{"compound": "LaPt2In", "space_group": "R-3m", "method": "r²SCAN", "number of electrons in occupied 5s states per In atom": 1.2, "centre of gravity of the occupied In 5s states with respect to the Fermi energy [eV]": -6.45, "number of electrons in occupied 5p states per In atom": 2.0, "centre of gravity of the occupied In 5p states with respect to the Fermi energy [eV]": -3.44}
{"compound": "Sr3Rh4Bi4", "space_group": "I-43m", "method": "r²SCAN+rVV10", "bulk modulus B0 [GPa]": 80}
{"compound": "BiIrSe", "space_group": "P213", "system": "Sb on Se's site, in the growth that favours it most", "method": "r²SCAN with HSE06 band edges", "formation energy in the 0 charge state with the Fermi level at the valence band maximum [eV]": 1.23, "formation energy in the -1 charge state with the Fermi level at the valence band maximum [eV]": 1.30}
{"compound": "MoP(10-11)/TiO2(100) (P4_2/mnm)", "method": "r²SCAN+rVV10", "shortest interatomic distance across the interface [Å]": 2.04, "dipole-induced potential shift at the interface [eV]": -0.96}